formula, space group, case, theory, peak relaxation-time-normalized power factor at 300 K [×10¹⁰ W/(m K² s)], peak relaxation-time-normalized power factor at 600 K [×10¹⁰ W/(m K² s)], peak relaxation-time-normalized power factor at 900 K [×10¹⁰ W/(m K² s)]
BaSi6ON8, No. 44, valence-band holes, HSE06 + spin-orbit coupling, 24, 33, 36